Simulation summary

1. ZnBa5 (space group P4/mmm, tetragonal): r²SCAN EFG tensor eigenvalue Vzz for Zn 0.72 ×10²¹ V/m², (Vxx − Vyy)/Vzz at the Zn site 0.00, magnitude of CQ(Zn) 2.13 MHz, highest Zn NQR frequency 0.640 MHz